Calculated properties

According to r2SCAN+U, Mn2Pt2O7 (space group Fd-3m) has a mean phonon frequency (Mn) of 187 cm-1, a mean phonon frequency (Pt) of 210 cm-1 and a mean phonon frequency (O) of 471 cm-1. At the r2SCAN with spin–orbit coupling level, electron transport in columbite-type zinc metavanadate shows a highest power factor over relaxation time (300 K) of 7.5 ×10¹⁰ W/(m K² s), a highest power factor over relaxation time (600 K) of 12 ×10¹⁰ W/(m K² s) and a highest power factor over relaxation time (900 K) of 12 ×10¹⁰ W/(m K² s). At the DFT (r2SCAN) level, Zr6AlS2 (space group Pnnm) shows a field gradient Vzz (Al) of 1.70 ×10²¹ V/m², a field gradient's asymmetry (Al) of 0.84, a quadrupole coupling size (Al) of 6.03 MHz and a highest NQR line (Al) of 1.64 MHz. According to r2SCAN+U+rVV10, K2InTiBr6 (space group P-1) has a volume of 33.2 Å³/atom. According to r2SCAN+rVV10 with HSE06 band edges, a Se-on-Zn antisite in ordered Mg0.75Zn0.25Se (space group P-43m) has a transition level above valence band (-1/-2) of 2.30 eV and a transition level below conduction band (-1/-2) of 0.95 eV. According to r2SCAN+rVV10, C5H3AgN6 (space group P21/c) has a field gradient Vzz (Ag) of 12.2 ×10²¹ V/m² and a field gradient's asymmetry (Ag) of 0.59. According to DFT (r2SCAN), ScAl2B6 (space group Pbam) has a bulk modulus of 195 GPa. According to WC, InGaPSb (space group Pmm2) (+2% equibiaxial strain in (100)) has a volume of 28.0 Å³/atom. According to DD-RSH-CAM, silicon carbide (SiC) (space group Pbca) has a theoretical excess of the least direct gap over the band gap by DD-RSH-CAM of 0.07 eV. According to hybrid DFT (HSE06), wurtz-kesterite Li2ZnSnSe4 has a theoretical band gap of 2.61 eV. Measurements on Li2ZnSnSe4 (Pc) find a band gap of 1.87 eV (monoclinic). According to DFT (r2SCAN), ordered LaGa0.75Al0.25 (space group Pmm2) has a cohesive energy of 4.10 eV/atom and a density of 5.78 g/cm³. At the DFT (r2SCAN) level, Sc8RhSn2 (space group Immm) shows a field gradient Vzz (Rh) of -12.2 ×10²¹ V/m², a field gradient's asymmetry (Rh) of 0.57, a field gradient Vzz (Sn) of -3.70 ×10²¹ V/m² and a field gradient's asymmetry (Sn) of 0.57.